LiPdBe (P4/nmm) | DFT (PBEsol) | average volume per atom: 12.7 A^3/atom
Ti4Rh5Sn6 (R-3m) | DFT (r2SCAN) | average volume per atom: 19.6 A^3/atom
Ba4SO3 (Pm-3m) | DFT (PBEsol) | average volume per atom: 24.0 A^3/atom
Pb2CdTeO6 (R-3) | hybrid DFT (HSE06) | average volume per atom: 14.1 A^3/atom